Task: estimate the DFT-r2SCAN result for Ba2As6O11 (P1).
Answer: largest electro-optic tensor element rij 7.51 pm/V, largest product of the cubed refractive index and the Pockels coefficient 49.9 pm/V and maximum n³r/ε with ε along the applied field 4.01 pm/V

Task: estimate the DFT-r2SCAN result for LaF₃ (P6₃cm, no. 185).
Answer: largest electro-optic tensor element rij 0.56 pm/V, largest product of the cubed refractive index and the Pockels coefficient 2.55 pm/V and maximum n³r/ε with ε along the applied field 0.18 pm/V